amorphous Hf50Lu30La12Si8 oxide
functional: r2SCAN+rVV10
remark: a learned potential made the glass
density: 8.496 g/cm³
Young's modulus: 132.623 GPa
mean coordination of the cations: 6.219
mean bond length: 2.182 Å
formation energy: -3.718 eV/atom